Computed values

PBEsol run on InAg6Al (space group P4/mmm) finished: bulk elastic modulus = 112 GPa
r²SCAN run on CaMgPtIn (space group Cmc21) finished: real part of the dielectric function at 633 nm = -8.2, optical dielectric constant (imaginary part, 633 nm) = 12
r²SCAN+rVV10 run on C₆HF₃N₄ (space group P2₁2₁2₁) finished: E_hull = 300 meV per atom, cohesion energy = 5.35 eV/atom, density = 1.78 g/cc
r²SCAN run on Mg₆ZnO₇ (space group I4/mmm), (110)-plane biaxial strain: +1.6% finished: average lattice thermal conductivity at 300 K = 18.40 W/mK, lattice thermal conductivity perpendicular to the c axis at 300 K = 21.92 W/mK, lattice thermal conductivity (κxx + κyy + κzz)/3 at 300 K with one isotope per element = 19.22 W/mK
r²SCAN run on V₂Pd₈Sb (space group C2/m) finished: electronic density of states N(EF) with SO coupling = 0.65 per eV per atom
r²SCAN run on LaFe₂GeSi (space group I4mm) finished: bare conduction-electron plasma energy Ep = 3.54 eV, lowest unscreened intraband plasma energy over electric-field directions = 3.35 eV, ħω of the lowest plasmon = 15.17 eV, solar absorptance of an opaque sample = 49 %, luminous transmittance of a 10 nm thick film = 30 %, energy width ΔE of the hyperbolic window = 0.00 eV
HSE06 run on CsCuUSe₃ (space group Cmcm) finished: theoretical minimum direct band gap = 2.22 eV
r²SCAN+rVV10 run on CsAuNpSe3 (space group Cmcm) finished: closest Au–Se contact distance = 2.56 Å, closest Np–Se contact distance = 2.84 Å, closest Cs–Se contact distance = 3.60 Å
r²SCAN run on Sc₅Ag₄Au (space group P4/mmm) finished: interband imaginary permittivity ε″ at 3 eV = 7.7, interband imaginary permittivity ε″ at 5 eV = 6.3
r²SCAN+rVV10 run on LiTl₂AgTe₂ (space group Ibam) finished: effective hole mass along the crystallographic c axis = 0.28 m0, effective mass of holes in the a direction = 0.62 m0, mh* along b = 1.3 m0
r²SCAN+rVV10 run on In₆GaBi₂ (space group Amm2) finished: avg. Bader vol. (In) = 26.3 Å³, avg. Bader vol. (Ga) = 21.4 Å³, avg. Bader vol. (Bi) = 33.8 Å³
r²SCAN+U run on dicobalt chloride trihydroxide (space group C2/m), T = 300 K finished: median heat-carrier MFP = 24 nm, median group velocity vg of the heat carriers = 2.9 km/s, median heat-carrier lifetime = 7.4 ps
SOGGA run on Mg2TiO4 (space group P4122), Te substituting for Ti, 1 in 4 finished: substitution energy = 6.99 eV
HSE06 run on Na₂UTiO₆ (space group R3) finished: theoretical minimum direct band gap = 4.09 eV, theoretical band-gap energy (incl. SOC) = 3.62 eV, theoretical Eg^dir (with SOC) = 3.66 eV
r²SCAN run on CePd₂Ga (space group Pnma) finished: magnitude of CQ(Ga) = 23.5 MHz, highest NQR transition frequency for Ga = 11.7 MHz
HSE06 run on CaRu₂GeAs (space group I4mm) finished: lowest optical phonon frequency at Γ (imaginary shown as negative) = 151.3 cm^-1